Computed values

monoclinic Na5Sc3Mo2Te10 (C2/m, monoclinic)
functional: DFT-r2SCAN
density: 5.03 g/cm³
energy above competing phases: 59 meV/atom
cohesive energy: 3.61 eV/atom

rhombohedral potassium bismuth sulfide (R-3m, rhombohedral)
functional: DFT-PBEsol
elastic constant C33: 65.07 GPa
elastic constant C44: 26.77 GPa
Poisson's ratio (Hill average): 0.256
longitudinal speed of sound in a polycrystal: 3.919 km/s
transverse speed of sound in a polycrystal: 2.245 km/s
elastic Debye temperature: 248.8 K

orthorhombic Y2PtAg (Pmc21, orthorhombic)
functional: DFT-r2SCAN
share of sunlight that a flat surface absorbs: 41 %
plasmonic quality −ε1/ε2 at 633 nm: 0.37
reflectance at 633 nm: 54 %
transmittance of daylight through a film 10 nm thick: 39 %

rhombohedral Gd3MoO6 (R-3, rhombohedral)
functional: DFT-PBE
density: 7.45 g/cm³
energy above competing phases: 113 meV/atom
cohesive energy: 6.56 eV/atom